First-principles data

With r²SCAN, we obtain for a neutral P vacancy defect (Vac_P) in chalcopyrite In0.5Ga0.5P (P-rich limit) an unrelaxed formation energy E_f of 3.81 eV and a change in total magnetization of 1 Bohr magnetons.

With r2SCAN+U, we obtain for Ba10MgMn6O24F2 [P1] an average volume per atom of 17.4 A^3/atom.

With r²SCAN, we obtain for VMnRuZn [F-43m] a g(EF) of 0.72 per eV per atom.

Calculations on tetragonal rubidium thallium iodide RbTl2I3 [I4/mmm, tetragonal] with r2SCAN+rVV10 yield a principal component of the electric field gradient at the rubidium site of 1.02 ×10²¹ V/m², a (Vxx − Vyy)/Vzz at the Rb site of 0.00, a magnitude of e²qQ/h at the Rb site of 3.28 MHz, a position of the highest-frequency peak in the rubidium NQR spectrum of 1.64 MHz, a principal component of the electric field gradient at the thallium site of -1.51 ×10²¹ V/m² and a (Vxx − Vyy)/Vzz at the Tl site of 0.00.